## W2NiB2 (P4/mbm)
r2SCAN meta-GGA results
5d-projected electron count per W site in the occupied bands: 5.0
W 5d-band center vs. E_F (occupied states): -4.04 eV
3d-projected electron count per Ni site in the occupied bands: 8.7
Ni 3d-band center vs. E_F (occupied states): -2.87 eV
2p-projected electron count per B site in the occupied bands: 2.6
B 2p-band center vs. E_F (occupied states): -5.47 eV

## Sc4Pt2In (P63/mmc)
r2SCAN meta-GGA results
3d-projected electron count per Sc site in the occupied bands: 1.8
Sc 3d-band center vs. E_F (occupied states): -2.07 eV
5d-projected electron count per Pt site in the occupied bands: 9.0
Pt 5d-band center vs. E_F (occupied states): -3.71 eV
5s-projected electron count per In site in the occupied bands: 1.3
In 5s-band center vs. E_F (occupied states): -5.87 eV